intermetallic Ta2Pt3Zn [P4/mmm, #123] / DFT-r2SCAN / DOS(E_F) 0.41 per eV per atom